{"formula": "NaLiCu2O4", "sg": "Cm", "xc": "DFT (r2SCAN)", "mean atomic volume [Å³ per atom]": 11}
{"formula": "Sr2CaSn3O9", "sg": "Pm", "xc": "MACE-MPA-0 (machine-learned potential)", "mean atomic volume [Å³ per atom]": 13}
{"formula": "CuAuCdSiTe4", "sg": "I-4", "xc": "PET-OMAD-S (machine-learned potential)", "mean atomic volume [Å³ per atom]": 29}
{"formula": "LaCoBi2", "sg": "P4/nmm", "xc": "DFT-PBEsol", "mean atomic volume [Å³ per atom]": 25}
{"formula": "FeCo4Ga5", "sg": "P4/mmm", "xc": "DFT-PBEsol", "mean atomic volume [Å³ per atom]": 11}
{"formula": "Mn2NiRhN", "sg": "P4/mmm", "xc": "DFT (r2SCAN)", "mean atomic volume [Å³ per atom]": 12}
{"formula": "C15H18O3", "sg": "C2", "xc": "r2SCAN+rVV10", "mean atomic volume [Å³ per atom]": 8}
{"formula": "CaZn2", "sg": "P63/mmc", "xc": "DFT (r2SCAN)", "mean atomic volume [Å³ per atom]": 19}
{"formula": "CsCe2CuSeS3", "sg": "Cmcm", "xc": "r2SCAN+rVV10", "mean atomic volume [Å³ per atom]": 27}
{"formula": "Na2HgS2", "sg": "Pbca", "xc": "DFT (r2SCAN)", "mean atomic volume [Å³ per atom]": 25}
{"formula": "Y3CO2", "sg": "Immm", "xc": "DFT (r2SCAN)", "mean atomic volume [Å³ per atom]": 15}
{"formula": "Lu5Zr2TiN8", "sg": "P-3m1", "xc": "DFT (r2SCAN)", "mean atomic volume [Å³ per atom]": 13}
{"formula": "Y2RuPdZn", "sg": "Imm2", "xc": "r2SCAN+rVV10", "mean atomic volume [Å³ per atom]": 20}
{"formula": "TlBa2AcO5", "sg": "Cmc21", "xc": "DFT (r2SCAN)", "mean atomic volume [Å³ per atom]": 20}
{"formula": "Zr4TiNb3Ge4", "sg": "I-42m", "xc": "DFT-PBEsol", "mean atomic volume [Å³ per atom]": 18}
{"formula": "Sc6Zr3SO2", "sg": "C2/m", "xc": "DFT-PBEsol", "mean atomic volume [Å³ per atom]": 18}